Computed values

compound	space group	case	functional	mean isomer shift δ with respect to InSb [mm/s]
hexagonal Sb₂Te	-	121Sb Mössbauer effect	r2SCAN+rVV10	-3.84
monoclinic La₈Sb₃P₃	C2	121Sb Mössbauer effect	r2SCAN+rVV10	1.29
K2EuMgSb2	Pmc21	121Sb Mössbauer spectrum	r2SCAN+rVV10	1.36
monoclinic Cs₃KAu₂Sb₂	Pm	121Sb Mössbauer effect	r2SCAN+rVV10	0.90